| Compound | Space group | Theory | Result |
|---|---|---|---|
| WGeSi | #12 | DFT-PBEsol | volume of the conventional unit cell 170.1 Å³; number of formula units Z 4 |
| Zr₅TiSn₂ | #139 | AM05 | volume of the unit cell 333.1 Å³; number of formula units Z 2 |
| In2Ga2AlSb5 | C2221 | DFT-PBEsol | unit cell volume 1241 Å³; number of formula units Z 4 |
| vanadium (V) | #229 | DFT-PBE | cell volume V 26.95 Å³; number of atoms in the cell 2 |
| CoThI5Br | P21 | r²SCAN+U | volume of the conventional unit cell (Z = 2) 760.2 Å³ |
| MoFeSb | #216 | DFT (r2SCAN) | volume of the conventional unit cell 200.9 Å³; number of formula units Z 4 |
| Mo₃Ru₂ | #166 | DFT (r2SCAN) | conventional cell volume (hexagonal axes, 15 atoms) 224.9 Å³; volume per atom 14.99 Å³ |
| BaPdAlGa | R3m | DFT (r2SCAN) | volume of the unit cell (hexagonal axes) 305.1 Å³; number of formula units Z 3 |
| La₅Pb₃C | #193 | DFT (r2SCAN) | unit cell volume (Z = 2) 562.1 Å³ |
| K2PtAs2 | Cmcm | DFT (r2SCAN) | conventional cell volume (Z = 4) 546.4 Å³; volume per atom 27.32 Å³ |
| TiAl | R-3m | DFT-PBE | unit cell volume (hexagonal axes, 6 atoms) 100.8 Å³ |
| Co₄Ga₃Ge | #166 | MACE-MPA-0 (machine-learned potential) | volume of the conventional unit cell (hexagonal axes, 24 atoms) 286.3 Å³ |